First-principles data

With DFT (HSE06), we obtain for CdInSnMoO₆ in R3, no. 146 (start: HSE06) a band gap of the HSE06 run from which G0W0 starts of 0.98 eV.
Calculations on LiCuMnGeO4 in I-4 (start: HSE06) with DFT (HSE06) yield a band gap of the HSE06 run from which G0W0 starts of 1.81 eV.